Calculations on BaSr2Ca3O6 [C2] with r2SCAN+rVV10 yield a unit cell volume (Z = 2) of 451.9 Å³. Calculations on InGa3SbAs3 [P3m1] with DFT (PBEsol) yield a volume of the conventional unit cell of 204.2 Å³ and a number of formula units Z of 1. Calculations on Zn2PI [R3m] with SevenNet-l3i5 (machine-learned potential) yield a unit cell volume (hexagonal axes) of 316.6 Å³ and a number of formula units Z of 3. Calculations on MoCo [Pm-3m, #221] with optB88-vdW yield a cell volume of 26.86 Å³ and a number of formula units Z of 1. With r2SCAN+U, we obtain for CuSbAsO6 [C2/c, #15] a unit cell volume (Z = 4) of 389.5 Å³ and a volume per atom of 10.82 Å³. With r2SCAN meta-GGA, we obtain for Ag3Ta [Pm-3m, #221] a volume of the conventional unit cell (Z = 1) of 70.56 Å³ and a volume per atom of 17.64 Å³. With TM, we obtain for BiInAg4 [F-43m, #216] a volume of the unit cell (24 atoms) of 483.9 Å³. With DFT (PBE), we obtain for TaMo [Pm-3m] a cell volume V (Z = 1) of 33.82 Å³. Calculations on PaNaO3 [Pnma, #62] with r2SCAN meta-GGA yield a unit cell volume (Z = 4) of 289.8 Å³. With MACE-MPA-0 (machine-learned potential), we obtain for GaCr2AuO4 [C2/m, #12] (remark: not the ground state) a conventional cell volume of 203.8 Å³ and a number of formula units Z of 2. Calculations on Al2GaScN4 [P-42m, #111] with DFT (PBEsol) yield a cell volume of 92.87 Å³ and a number of atoms in the cell of 8. Calculations on BiScO3 (bismuth scandium oxide) [R-3c, #167] with DFT (PBEsol) yield a cell volume V (hexagonal axes) of 389.2 Å³ and a number of atoms in the cell of 30. Calculations on Ag3Br3Cl2 [Cm, #8] with r2SCAN+rVV10 yield a unit cell volume of 851.8 Å³ and a number of atoms in the cell of 32. Calculations on Zn2ZrAl [P4/mmm, #123] with SOGGA yield a unit cell volume (Z = 1) of 64.62 Å³ and a volume per atom of 16.16 Å³. Calculations on Sc7Cs3S12 [P31m, #157] with r2SCAN+rVV10 yield a volume of the unit cell (Z = 1) of 514.4 Å³. With r2SCAN meta-GGA, we obtain for alpha-aluminium orthophosphate a cell volume of 232.7 Å³, a number of formula units Z of 3 and a volume per atom of 12.93 Å³.